{"compound": "Li2SrSnS4", "space_group": "I-42m", "method": "r²SCAN", "maximum longitudinal piezoelectric coefficient e_33* [C m⁻²]": 0.39, "maximum longitudinal piezoelectric coefficient d_33* [pC/N]": 8.5, "maximum piezoelectric strain constant in shear [pC/N]": 26.3, "magnitude of the hydrostatic piezoelectric coefficient d_h [pC/N]": 0.0, "maximum longitudinal piezoelectric voltage coefficient [mV m/N]": 90.7, "largest electromechanical coupling k_t² [%]": 2.5}
{"compound": "orthorhombic Ba4MnGa2S6F4", "space_group": "Cmce, no. 64", "method": "r²SCAN", "square root of the a-axis mean-square displacement of Ga at 298 K [Å]": 0.097, "rms vibrational amplitude of Ga in the b direction at 298 K [Å]": 0.089, "Ga c-axis RMS displacement at 298 K [Å]": 0.096, "square root of the a-axis mean-square displacement of S at 298 K [Å]": 0.111, "rms vibrational amplitude of S in the b direction at 298 K [Å]": 0.097, "S c-axis RMS displacement at 298 K [Å]": 0.109}
{"compound": "SrS(100)/Y2O3(110) interface", "method": "r²SCAN+rVV10", "ideal work of separation (W_sep) [J/m2]": 0.768, "minimum distance across the interface d_min [Å]": 2.49, "interface dipole Δ [eV]": 0.420}
{"compound": "Ba2Ag2NpS5", "space_group": "C2/m", "method": "r²SCAN+rVV10", "magnetic moment [μB per atom]": 0.30}
{"compound": "rhombohedral YScO3 (yttrium scandate)", "space_group": "R-3, no. 148", "system": "p-type conduction", "method": "HSE06 with spin–orbit coupling", "Seebeck coefficient S at T = 300 K and doping concentration 1e+18 cm⁻³ [uV/K]": 815, "Seebeck coefficient S at T = 300 K and doping concentration 1e+19 cm⁻³ [uV/K]": 616, "Seebeck coefficient S at T = 300 K and doping concentration 1e+20 cm⁻³ [uV/K]": 418, "Seebeck coefficient S at T = 300 K and doping concentration 1e+21 cm⁻³ [uV/K]": 222}
{"compound": "tetragonal BiOBr", "space_group": "P4/nmm", "system": "on the r2SCAN+rVV10 structure", "method": "HISS", "theoretical direct gap E_g^dir [eV]": 3.76, "measured": "smallest direct gap = 3.0 eV (293 K, optical absorption)"}
{"compound": "MnO2(100)/monoclinic Al2O3(100) interface", "method": "r²SCAN+rVV10 with HSE06 band edges", "valence band offset (MnO2 relative to Al2O3) [eV]": 0.28, "conduction band offset (MnO2 relative to Al2O3) [eV]": -4.59}
{"compound": "monoclinic Ba2Cu3VS6", "space_group": "C2/c, no. 15", "method": "r²SCAN", "5p orbital population per Ba atom (occupied states)": 6.0, "barycentre of the filled part of the Ba 5p band referenced to the valence band edge E_v [eV]": -13.17, "3d orbital population per Cu atom (occupied states)": 9.7, "barycentre of the filled part of the Cu 3d band referenced to the valence band edge E_v [eV]": -2.45, "3d orbital population per V atom (occupied states)": 3.9, "barycentre of the filled part of the V 3d band referenced to the valence band edge E_v [eV]": -3.34}